Calculations on CaGd2B10O19 (C2) with DFT (r2SCAN) yield a magnetisation of 0.52 T.

With HSEsol, we obtain for YCrO4 (I41/amd) a calculated least direct gap of 2.25 eV.

With DFT (r2SCAN), we obtain for Li4As2O7 (P-1, #2) an energy above hull of 8 meV/atom, a cohesive energy of 4.39 eV/atom and a density of 3.19 g/cm³.

Calculations on GaAl3P2AsSb (Pmm2, #25) with PET-MAD-S 1.6+D3(BJ) (machine-learned potential) yield a shear modulus (Hill average) of 39.06 GPa, a Young's modulus (Hill average) of 98.55 GPa, a highest zone-centre vibration of the computed cell of 406.6 cm⁻¹, an energy of mixing from Ga4P2AsSb and Al4P2AsSb in the Pmm2 structure of 11.86 meV/atom, a Poisson's ratio (Hill average) of 0.262 and a Vickers hardness (empirical estimate) of 5.898 GPa.

With DFT (r2SCAN), we obtain for AlIn3Ti12 (P4/mmm, #123) a field gradient Vzz (Al) of -0.20 ×10²¹ V/m², a field gradient's asymmetry (Al) of 0.00, a quadrupole coupling size (Al) of 0.710 MHz and a highest NQR line (Al) of 0.213 MHz.

With DFT (r2SCAN), we obtain for Mg2NCl (R-3m, #166) an electron effective mass of 0.27 m_e.

Calculations on Al3InSc6 (P21/m, #11) with DFT (r2SCAN) yield a largest spin moment within a sphere of 0.32 μB.

With r2SCAN+D3(BJ), we obtain for a ZnCdMg2O4(11-20) slab (P3m1, #156) (8.3 Å thick film) (remark: doubtful: it includes the strain energy of another functional's geometry) a surface energy of 1.3 J/m2.